DFT results

Task: estimate the DFT-r2SCAN result for a (011̄5)-oriented surface of V₂Fe₃Ge₂ (vanadium iron germanide) (#160) (outermost layer V, subsurface Fe and Ge).
Answer: workfunction 4.22 eV

Task: estimate the DFT-r2SCAN result for a (110)-oriented surface of HfTiN (hafnium titanium nitride) (#65) (outermost layer half a layer of N, subsurface Hf).
Answer: workfunction 4.42 eV